DFT results

RuPd2Pt8 (C2/m)
functional: r2SCAN + spin-orbit coupling
net spin magnetization: 0.35 T

VPt5P (P4/mmm)
functional: r2SCAN + spin-orbit coupling
net spin magnetization: 0.23 T

full-Heusler Co2FeAl
functional: r2SCAN + spin-orbit coupling
net spin magnetization: 1.29 T
measured: saturation magnetisation 1.23 T (bulk)

FePd8Au2 (C2/m)
functional: r2SCAN + spin-orbit coupling
net spin magnetization: 0.40 T

CrCo2ZnN (P4/mmm)
functional: r2SCAN + spin-orbit coupling
net spin magnetization: 0.88 T

Ti4CoCu (P4/mmm)
functional: r2SCAN + spin-orbit coupling
net spin magnetization: 0.08 T

Ni7Cu4Zn (P-1)
functional: r2SCAN + spin-orbit coupling
net spin magnetization: 0.29 T

LuCrOS2 (C2/m)
functional: r2SCAN + spin-orbit coupling
net spin magnetization: 0.46 T